Computed values

Calculations on MgCN2 in R-3m with r2SCANh yield a unit cell volume (hexagonal axes, 12 atoms) of 129.7 Å³. Calculations on Ba4GeO3 in P21/m with r2SCAN yield a unit cell volume (Z = 4) of 776.3 Å³ and a volume per atom of 24.26 Å³. With r2SCAN, we obtain for Mg3Al7Si4O22 in Amm2 a unit cell volume of 1485 Å³ and a number of atoms in the cell of 144. Calculations on KB2PO6 in P21 with r2SCAN yield a unit cell volume of 249.8 Å³ and a number of formula units Z of 2. With PET-OMAD-S (machine-learned potential), we obtain for WSnTe2Se2 in P-1 a unit cell volume (Z = 2) of 337.8 Å³. Calculations on barium rhodium bismuth antimonide (BaRh2BiSb) in I4mm with r2SCAN yield a unit cell volume of 257.1 Å³ and a number of formula units Z of 2. With r2SCAN, we obtain for K2NaSbS4 in I-42m a unit cell volume (16 atoms) of 430.0 Å³. Calculations on Ga2AlInAs3Sb in Pmm2 with PET-OMAD-S (machine-learned potential) yield a unit cell volume of 202.9 Å³ and a number of atoms in the cell of 8.